Calculated properties

CrMoSe2S2 (P-6m2)
functional: r2SCAN+rVV10
elastic constant (C11): 174 GPa
elastic constant (C12): 50.0 GPa
elastic constant (C13): 10.1 GPa
elastic constant (C33): 45.3 GPa
elastic constant (C44): 12.7 GPa

Y3Cu4Zn2 (#38)
functional: r2SCAN
elastic constant (C44): 32.3 GPa
elastic constant (C55): 42.1 GPa
elastic constant (C66): 40.2 GPa

C11H11NO5Zn (#2)
functional: r2SCAN+rVV10
elastic constant (C11): 28.7 GPa
elastic constant (C12): 28.1 GPa
elastic constant (C13): 11.3 GPa
elastic constant (C22): 52.3 GPa
elastic constant (C23): 7.3 GPa
elastic constant (C33): 22.1 GPa

MgHg2S3 (#36)
functional: r2SCAN+rVV10 and r2SCAN
elastic constant (C44): 13.3 GPa
elastic constant (C55): 12.5 GPa
elastic constant (C66): 14.4 GPa

Y2MgCu3Ge4 (P-4m2)
functional: r2SCAN
elastic constant (C11): 142 GPa
elastic constant (C12): 77.6 GPa
elastic constant (C13): 63.2 GPa
elastic constant (C33): 168 GPa
elastic constant (C66): 54.4 GPa

Yb2Zn(SO4)2(TeO3)2 (#2)
functional: r2SCAN
elastic constant (C45): -1.4 GPa
elastic constant (C46): -5.8 GPa
elastic constant (C56): -0.3 GPa

DyPtAl (Pnma)
functional: r2SCAN
elastic constant (C44): 68.9 GPa
elastic constant (C55): 21.2 GPa
elastic constant (C66): 38.3 GPa

La6CoRuIn2 (#225)
functional: r2SCAN
elastic constant (C11): 70.6 GPa
elastic constant (C12): 36.4 GPa
elastic constant (C44): 20.7 GPa

Li2CuSb (#216)
functional: r2SCAN
elastic constant (C11): 82.0 GPa
elastic constant (C12): 45.2 GPa
elastic constant (C44): 65.2 GPa

YZrCo2Zn (#44)
functional: r2SCAN
elastic constant (C11): 169 GPa
elastic constant (C12): 84.9 GPa
elastic constant (C13): 87.2 GPa
elastic constant (C22): 173 GPa
elastic constant (C23): 65.2 GPa
elastic constant (C33): 179 GPa

ScMgAgIn (#216)
functional: r2SCAN
elastic constant (C11): 88.9 GPa
elastic constant (C12): 63.3 GPa
elastic constant (C44): 55.0 GPa

Y4HfAs5 (I4/m)
functional: r2SCAN
elastic constant (C11): 201 GPa
elastic constant (C12): 45.2 GPa
elastic constant (C13): 28.5 GPa
elastic constant (C33): 215 GPa
elastic constant (C44): 48.0 GPa
elastic constant (C66): 64.8 GPa

K4PbNp3O12 (Im-3m)
functional: r2SCAN
elastic constant (C11): 223 GPa
elastic constant (C12): 44.6 GPa
elastic constant (C44): 28.5 GPa

BaNiGa (C2/m)
functional: r2SCAN+rVV10
elastic constant (C44): 4.3 GPa
elastic constant (C55): 10.2 GPa
elastic constant (C66): 3.8 GPa
elastic constant (C15): -3.6 GPa
elastic constant (C25): 1.5 GPa
elastic constant (C35): 0.0 GPa

BaCo2Ga2 (#70)
functional: r2SCAN
elastic constant (C44): 31.9 GPa
elastic constant (C55): 29.3 GPa
elastic constant (C66): 11.2 GPa

Sr3Au2Si4 (#12)
functional: r2SCAN
elastic constant (C44): 43.6 GPa
elastic constant (C55): 50.4 GPa
elastic constant (C66): 41.5 GPa
elastic constant (C15): -11.0 GPa
elastic constant (C25): -14.9 GPa
elastic constant (C35): -19.4 GPa

BeSnN2 (#33)
functional: r2SCAN
elastic constant (C11): 306 GPa
elastic constant (C12): 106 GPa
elastic constant (C13): 91.2 GPa
elastic constant (C22): 312 GPa
elastic constant (C23): 83.5 GPa
elastic constant (C33): 344 GPa

Sr2AlGeP (#11)
functional: r2SCAN+rVV10
elastic constant (C44): 24.0 GPa
elastic constant (C55): 18.4 GPa
elastic constant (C66): 24.6 GPa
elastic constant (C15): 4.5 GPa
elastic constant (C25): -1.0 GPa
elastic constant (C35): 6.7 GPa

MgRu4Sn6 (I-42m)
functional: r2SCAN
elastic constant (C11): 191 GPa
elastic constant (C12): 88.7 GPa
elastic constant (C13): 96.7 GPa
elastic constant (C33): 153 GPa
elastic constant (C44): 66.2 GPa
elastic constant (C66): 38.8 GPa

BaCaCo2F8 (P-1)
functional: r2SCAN+U
elastic constant (C11): 80.1 GPa
elastic constant (C12): 41.1 GPa
elastic constant (C13): 43.0 GPa
elastic constant (C22): 110 GPa
elastic constant (C23): 51.5 GPa
elastic constant (C33): 90.8 GPa

TaNbMoRh (#99)
functional: r2SCAN
elastic constant (C11): 356 GPa
elastic constant (C12): 193 GPa
elastic constant (C13): 164 GPa
elastic constant (C33): 375 GPa
elastic constant (C44): 76.0 GPa
elastic constant (C66): 69.1 GPa

potassium ditungstate (#14)
functional: r2SCAN
elastic constant (C46): -1.0 GPa

La6AuAs5 (#12)
functional: r2SCAN+rVV10
elastic constant (C11): 113 GPa
elastic constant (C12): 40.6 GPa
elastic constant (C13): 54.0 GPa
elastic constant (C22): 115 GPa
elastic constant (C23): 52.9 GPa
elastic constant (C33): 103 GPa

potassium selenate tellurate (#15)
functional: r2SCAN
elastic constant (C11): 52.5 GPa
elastic constant (C12): 14.7 GPa
elastic constant (C13): 22.4 GPa
elastic constant (C22): 41.5 GPa
elastic constant (C23): 20.5 GPa
elastic constant (C33): 33.8 GPa